First-principles data

Task: estimate the PET-MAD-S 1.6 (machine-learned potential) result for AgScCs2Cl6 [Fm-3m, No. 225].
Answer: formation energy -2.12 eV/atom

Task: estimate the r2SCAN result for SnGa3Ag4Ba2 [P-4m2, No. 115].
Answer: colour CIELAB (L*) 85, colour CIELAB (a*) -4, colour CIELAB (b*) 9 and colour CIELAB (C*) 10

Task: estimate the HSE06 result for a pair made of a Be atom occupying a Ga lattice site and H at an interstitial site in cubic GaAs.
Answer: net spin moment (charge 0) 0 μB

Task: estimate the HSE06+SOC result for conduction-band electrons in Al2ScF9 [P-3m1, No. 164] (remark: The electrons are so heavy that they may hop rather than move in bands, which the calculation assumes).
Answer: Seebeck coefficient at 900 K (doping 1e+18 per cm³) -907 μV/K, Seebeck coefficient at 900 K (doping 1e+19 per cm³) -709 μV/K, Seebeck coefficient at 900 K (doping 1e+20 per cm³) -510 μV/K and Seebeck coefficient at 900 K (doping 1e+21 per cm³) -310 μV/K

Q: What does r2SCAN give for Al3PtPd3Si [R3, No. 146]?
A: The reflectance (450 nm) is 49 %, the reflectance (550 nm) is 50 %, the reflectance (633 nm) is 50 % and the reflectance (650 nm) is 51 %.

Task: estimate the LDA result for SnPt2MgSr [I-4m2, No. 119].
Answer: volume 21.4 Å³/atom

Q: What does r2SCAN give for Rh4La3Sb4 [Immm, No. 71]?
A: The interband ε2 (3 eV) is 11 and the interband ε2 (5 eV) is 8.5.

Task: estimate the r2SCAN result for Ca2GeS3 [Immm, No. 71].
Answer: mean Bader basin volume (Ca) 13.1 Å³, mean Bader basin volume (Ge) 17.8 Å³ and mean Bader basin volume (S) 29.8 Å³